First-principles data

Calculations on Li$_3$NiSb$_4$O$_{12}$ (P1) with r2SCAN meta-GGA yield a conventional cell volume (Z = 1) of 214.4 Å³ and a volume per atom of 10.72 Å³.
Calculations on NH$_4$Cl (P$\bar{4}$3m) with r2SCAN+D4 yield a conventional cell volume (Z = 1) of 55.32 Å³ and a volume per atom of 9.220 Å³.
Calculations on intermetallic Ti$_2$AgNiAl$_2$ (P$\bar{6}$m2) with PET-OMat-S (machine-learned potential) yield a conventional cell volume (6 atoms) of 91.81 Å³.
Calculations on intermetallic Na$_2$Pt (P6$_3$/mmc) with DFT (PBE) yield a conventional cell volume of 129.9 Å³ and a number of formula units Z of 2.
Calculations on ZnSiO3 (Cm) with DFT (PBEsol) yield a conventional cell volume (20 atoms) of 199.0 Å³.
With r2SCAN meta-GGA, we obtain for La$_2$SF$_4$ (R$\bar{3}$m) a conventional cell volume (hexagonal axes) of 340.0 Å³ and a number of atoms in the cell of 21.
With PET-OMAD-S (machine-learned potential), we obtain for CdGeN$_2$ (R3m) a conventional cell volume (hexagonal axes, Z = 3) of 161.0 Å³.
With DFT (PBE), we obtain for the gallium aluminum nitride GaAl$_2$N$_3$ (P6$_3$mc) a conventional cell volume of 132.4 Å³, a number of atoms in the cell of 12 and a volume per atom of 11.03 Å³.